First-principles data

Calculations on C₃₅H₃₃NO₄S (space group P1, triclinic) with r2SCAN+rVV10 yield a V/N of 9.4 Å³/atom.
With AMSET without the carriers' screening of phonons (r2SCAN's bands fitted to HSE06's, with spin-orbit coupling), we obtain for ZnAlAsS (space group R3m, rhombohedral) an n-type carrier mobility at 600 K computed with AMSET of 115 cm²/(V s), a peak n-type thermoelectric power factor S²σ at 600 K from AMSET of 6.7 μW/(cm K²), an n-type Seebeck coefficient S (10¹⁹ cm⁻³, 600 K, AMSET) of -197 μV/K, a maximum figure of merit zT under electron doping at 600 K using an assumed lattice thermal conductivity of 0.26, an AMSET electron mobility along the second-best axis at 600 K of 114 cm²/(V s) and an electron POP scattering rate at 600 K (undoped crystal) of 66.3 per ps.
With r2SCAN+rVV10, we obtain for RbBaSb (space group P6₃/mmc, hexagonal) a stiffness matrix element C11 of 48.2 GPa, a stiffness matrix element C12 of 21.8 GPa, a stiffness matrix element C13 of 10.8 GPa, a stiffness matrix element C33 of 43.9 GPa and a stiffness matrix element C44 of 18.5 GPa.
With r2SCAN shifted to the HSE06 gap, we obtain for Sr₂Ru₃O₁₀ (space group P-1, triclinic) a computed blueshift of the absorption onset from the bandgap of 0.02 eV, a lowest photon energy with direct absorption coefficient α_dir ≥ 10 μm⁻¹ of 1.23 eV, an α at 589 nm (direct transitions only) of 23 per μm and an ideal PCE at 0.5 μm absorber thickness (direct transitions only) of 32.4 %.
Calculations on K₂Tl₃GaBr₆ (space group C2/m, monoclinic) with r2SCAN+rVV10 yield a K-site Vzz of 0.22 ×10²¹ V/m², an EFG asymmetry (K) of 0.47, a K quadrupolar coupling magnitude of 0.316 MHz, a highest ν_NQR(K) of 0.164 MHz, a Ga-site Vzz of -0.61 ×10²¹ V/m² and an EFG asymmetry (Ga) of 0.43.
Calculations on HgCdSe₂ (space group Cm, monoclinic) with r2SCAN+rVV10 yield a density of states at the Fermi level with spin-orbit coupling of 0.008 per eV per atom.
With r2SCAN, we obtain for Sc₆Ir₅Al (space group Immm, orthorhombic) a formation enthalpy of -1.02 eV/atom.
With r2SCAN, we obtain for YZnGa (space group P6₃/mmc, hexagonal) a formation enthalpy of -0.65 eV/atom.
Calculations on Ca3Pd2Ge2 (space group Pbcm) with r2SCAN yield a resistivity–mean free path product along the worst axis of 114 ×10⁻¹⁶ Ω m².
Calculations on K2Se3 (space group Cmc21) with HSE06 + SOC yield an intrinsic σ/τ at 900 K of 0.0016 ×10¹⁸ per Ω m s.
Calculations on P63/mmc Pr(0001) on R3m MoS2(0001) with r2SCAN+rVV10 yield a smallest cross-interface atomic separation of 2.83 Å and a dipole potential step across the interface of -1.46 eV.
With r2SCAN+rVV10, we obtain for T′-La438 a near-EF spin polarization of -31.34 % and a maximum atom-resolved spin moment of 0.741 μB.